| Compound | Symmetry | Theory | Result |
|---|---|---|---|
| Tl3IrF6 | Immm | r2SCAN | conduction-band density-of-states effective mass 1.4 m₀; Nc at room temperature 4.3e+19 cm^-3; energy distance from the lowest conduction band to the next 0.28 eV; effective mass of holes 19 m₀; mh* (DOS) 25 m₀; effective DOS Nv (T = 300 K) 3.1e+21 cm^-3 |
| Cs(H2SeO3)(HSeO3) | P1 | r2SCAN | conduction-band density-of-states effective mass 2.6 m₀; Nc at room temperature 1.1e+20 cm^-3; energy distance from the lowest conduction band to the next 0.14 eV; effective mass of holes 3.4 m₀; mh* (DOS) 3.7 m₀; effective DOS Nv (T = 300 K) 1.8e+20 cm^-3 |
| CaGa2MoO6 | C2/c | r2SCAN+U | conduction-band density-of-states effective mass 9.5 m₀; Nc at room temperature 7.3e+20 cm^-3; E(next same-spin CB) − E(lowest CB) 1.01 eV; effective mass of holes 5.1 m₀; mh* (DOS) 7.0 m₀; effective DOS Nv (T = 300 K) 4.7e+20 cm^-3 |
| Bi2TiO5 | Cmc21 | r2SCAN | conduction-band density-of-states effective mass 0.58 m₀; Nc at room temperature 1.1e+19 cm^-3; energy distance from the lowest conduction band to the next 0.49 eV; effective mass of holes 2.2 m₀; mh* (DOS) 2.5 m₀; effective DOS Nv (T = 300 K) 1e+20 cm^-3 |